First-principles data

Ba2Cu2S3 (C2/m, No. 12) / MPB, on r2SCAN with the gap of HSE06 / minimum center-to-center spacing of two waveguides at a wavelength of 1310 nm: 1433 nm
GeZr3 (I-4, No. 82) / DFT-r2SCAN / Zr–Ge nearest-neighbor distance: 2.78 Å